Calculated properties

vacancy-ordered double perovskite Cs2TeBr6 (space group Fm-3m), holes
functional: r2SCAN+SOC
Seebeck coefficient at 300 K (doping 1e+18 per cm³): 703 μV/K
Seebeck coefficient at 300 K (doping 1e+19 per cm³): 504 μV/K
Seebeck coefficient at 300 K (doping 1e+20 per cm³): 305 μV/K
Seebeck coefficient at 300 K (doping 1e+21 per cm³): 100 μV/K

fergusonite lanthanum orthoniobate, valence-band holes
functional: HSE06+SOC
Seebeck coefficient at 300 K (doping 1e+18 per cm³): 680 μV/K
Seebeck coefficient at 300 K (doping 1e+19 per cm³): 482 μV/K
Seebeck coefficient at 300 K (doping 1e+20 per cm³): 287 μV/K
Seebeck coefficient at 300 K (doping 1e+21 per cm³): 112 μV/K

SrPtGeO5 (space group C2/c), electrons in the conduction band
functional: HSE06+SOC
Seebeck coefficient at 300 K (doping 1e+18 per cm³): -491 μV/K
Seebeck coefficient at 300 K (doping 1e+19 per cm³): -297 μV/K
Seebeck coefficient at 300 K (doping 1e+20 per cm³): -124 μV/K
Seebeck coefficient at 300 K (doping 1e+21 per cm³): -28 μV/K

Zn5Al2S8 (zinc aluminum sulfide) (space group I-4m2), electrons in the conduction band
functional: r2SCAN+SOC
Seebeck coefficient at 300 K (doping 1e+18 per cm³): -311 μV/K
Seebeck coefficient at 300 K (doping 1e+19 per cm³): -134 μV/K
Seebeck coefficient at 300 K (doping 1e+20 per cm³): -38 μV/K